Computed values

r²SCAN+rVV10 run on BaAg2SiTe3Se in P1 finished: effective mass of electrons = 0.40 m_e